The (10-3) surface of Nb19Ge5 (P2/m) was studied in r2SCAN meta-GGA, where its specific surface energy equals 2.29 J m⁻².
Sm3GaC (Pnma, #62) was studied in r2SCAN meta-GGA, where its incompressibility equals 75 GPa.
LaRhPb (P-62m, #189) was studied in r2SCAN meta-GGA, where its real part of the relative permittivity at 633 nm equals 2.4 and its dielectric loss factor ε″ at 633 nm wavelength equals 21.
ScCo4Zn (F-43m, #216) ([111] axis strained by +4.5%, remaining dimensions unchanged) was studied in DFT (PBEsol), where its lowest optical phonon frequency at Γ (imaginary shown as negative) equals 113.2 cm⁻¹.
Within r2SCAN meta-GGA, CaIr2GaSi (P4/nmm) is found to have a ρλ along the worst axis of 22.5 ×10⁻¹⁶ Ω m².
Ra2PmRuO6 (Fm-3m, #225) was studied in r2SCAN meta-GGA (remark: 4f levels left out), where its E_above_hull equals 0.0 meV/atom, its density ρ equals 8.42 g/cc, its M_tot (excl. 4f) equals 0.00 μB per formula unit and its E_form (SOC) equals -2.608 eV/atom.
P-type conduction in YBS3 (P21/c, #14) was studied in r2SCAN+SOC, where its maximum power factor divided by relaxation time at 300 K equals 11 ×10¹⁰ W/(m K² s), its maximum power factor divided by relaxation time at 600 K equals 26 ×10¹⁰ W/(m K² s) and its maximum power factor divided by relaxation time at 900 K equals 33 ×10¹⁰ W/(m K² s).
KHoS2 (R-3m, #166) was studied in r2SCAN+rVV10, where its B/G ratio equals 1.53, its longitudinal acoustic velocity equals 4.64 km s⁻¹, its sound velocity v_T (shear mode) equals 2.74 km s⁻¹, its Debye-averaged speed of sound equals 3.04 km s⁻¹, its θ_D equals 309 K and its minimum lattice thermal conductivity equals 0.66 W/mK.
B20 manganese monosilicide (P213, #198) was studied in PBEsol+SOC, where its N(E) within ~0.2 eV of E_F equals 0.688 states/eV per atom, its maximum local spin moment equals 1.044 μB and its highest atom-resolved orbital moment m_L in absolute value equals 0.033 μB. In the lab, it shows an ordered moment of 0.4 μB (cubic B20, for Mn, helimagnetic ordered state).
Zr4Mn3Ir (P2/m, #10) was studied in r2SCAN meta-GGA, where its DOS at the Fermi level (SOC included) equals 0.73 per eV per atom and its cohesive energy E_c including the spin-orbit interaction equals 5.06 eV/atom.
Within HSE06 hybrid DFT, Tl2BaCr2O8 (R-3m, #166) is found to have a calculated E_g^dir of 3.59 eV, a calculated band gap with SOC of 3.52 eV and a calculated minimum vertical band gap in the presence of SOC of 3.55 eV.
TaPt3Ni (C2/c, #15) was studied in EAM (force field), where its lowest optical phonon frequency at Γ (imaginary shown as negative) equals 51.15 cm⁻¹.